Simulation summary

bismuth manganese selenide Bi4MnSe7 (space group C2/m) by r²SCAN+rVV10 -> energy above hull 11 meV/atom, cohesive energy 3.22 eV/atom, density 7.28 g/cm³, formation energy with spin-orbit coupling -0.422 eV/atom